DFT-PBEsol gives SnPbGe2 [Pmc2_1, No. 26] a conventional cell volume (8 atoms) of 239.8 Å³.
r²SCAN+rVV10 predicts that RbPaSe2S [P4/mmm, No. 123] has a unit cell volume of 156.8 Å³ and a number of atoms in the cell of 5.
DFT-r2SCAN predicts that K2RhH2F8 [P2_1/c, No. 14] has a unit cell volume (26 atoms) of 363.2 Å³.
DFT-PBEsol gives Hf2SnSiO8 [Pm, No. 6] a unit cell volume of 134.0 Å³ and a number of formula units Z of 1.
PET-OMat-S (machine-learned potential) predicts that NbRu4Zn2Ge [P4/mmm] has a volume of the conventional unit cell of 114.3 Å³, a number of formula units Z of 1 and a volume per atom of 14.29 Å³.
PET-MAD-S 1.6+D3(BJ) (machine-learned potential) predicts that GaIn3N4 [Cm] has a unit-cell volume of 229.1 Å³ and a number of formula units Z of 2.
DFT-r2SCAN gives CuNi3 [Pm-3m, No. 221] a conventional cell volume of 42.76 Å³ and a number of atoms in the cell of 4.
DFT-r2SCAN predicts that Li6TaNb4VCo6Al6 [P1, No. 1] has a cell volume of 316.3 Å³ and a number of formula units Z of 1.